Calculated properties

Calculations on monoclinic NiPd2Si3 (P21/c) with r2SCAN meta-GGA yield a volume of the unit cell of 331.9 Å³ and a number of formula units Z of 4.

With r2SCAN+rVV10, we obtain for orthorhombic ordered Ge0.75Si0.25O2 (Cmmm) a volume of the unit cell of 215.0 Å³ and a number of atoms in the cell of 24.

Calculations on monoclinic Th2Zr3Si4 (P21/c) with r2SCAN meta-GGA yield a volume of the unit cell of 380.3 Å³ and a number of formula units Z of 2.

With r2SCAN meta-GGA, we obtain for trigonal Cs2In4O7 (P-31m) a volume of the unit cell (13 atoms) of 212.3 Å³ and a volume per atom of 16.33 Å³.